* cubic Na4InO (space group F-43m): DFT-r2SCAN unit-cell volume 2256 Å³, number of formula units Z 16
* ThBi2 (space group Pnma): r²SCAN+rVV10 cell volume V 383.0 Å³, number of atoms in the cell 12
* wurtzite InAs (space group P6_3mc): optB86b-vdW volume of the conventional unit cell 115.9 Å³, number of atoms in the cell 4
* monoclinic BaSbAs (space group P2_1/m): DFT-PBEsol unit cell volume (6 atoms) 187.8 Å³, volume per atom 31.29 Å³
* DyAuIn (space group P-62m): DFT-r2SCAN unit cell volume (Z = 3) 203.2 Å³, volume per atom 22.58 Å³
* orthorhombic Ta2VNbO10 (space group Amm2): MACE-MPA-0 (machine-learned potential) unit cell volume 475.3 Å³, number of formula units Z 2
* CuMnI4 (space group I-4): r²SCAN+U+rVV10 volume of the unit cell (Z = 2) 421.4 Å³, volume per atom 35.12 Å³
* orthorhombic Al2Se3 (space group Cmc2_1): r²SCAN+rVV10 unit cell volume (Z = 4) 458.1 Å³
* hexagonal TaTiSi (space group P-62m): OFR2 cell volume 139.3 Å³, number of formula units Z 3
* monoclinic Au2Al2Se3Te (space group C2): DFT-r2SCAN volume of the conventional unit cell (16 atoms) 411.5 Å³
* rhombohedral Mg2SnGeO6 (space group R3): DFT-PBEsol volume of the unit cell (hexagonal axes, 30 atoms) 315.8 Å³
* monoclinic BiSc12Al11N24 (space group Pm): DFT-HSE06 volume of the unit cell (48 atoms) 598.6 Å³, volume per atom 12.47 Å³